Calculated properties

Formula  Space group  System  Functional  Result
C10H18CdO9  C2/c  -  HSE06 hybrid DFT  theoretical E_gap 5.1 eV
tellurite (tellurium dioxide)  -  (001) surface, top layer a half-occupied layer of Te, then a half-occupied layer of O, a half-occupied layer of O, a half-occupied layer of Te and Te  r2SCAN+rVV10  surface energy 0.4 J m⁻²
rhombohedral calcium bismuth oxide (CaBi2O4)  R3m, rhombohedral  -  r2SCAN meta-GGA  minimum Bi–O interatomic distance 2.19 angstrom; minimum Ca–O interatomic distance 2.32 angstrom
triclinic C16H12N2O2  P-1, triclinic  -  r2SCAN+rVV10 shifted to the HSE06 gap  index of refraction at 589 nm for light polarized 46° from the c-axis 1.63; refractive index at 589 nm in a direction 20° from the a axis 2.05; refractive index at 589 nm for light polarized at 34° to b 2.14